First-principles data

crystal, functional, cell volume (Z = 4) [Å³]
sylvite (KCl), HSE06, 255.3